At the hybrid DFT (HSE06) level, Na4AlInI6 in C2/m shows a theoretical electronic band gap of 2.68 eV.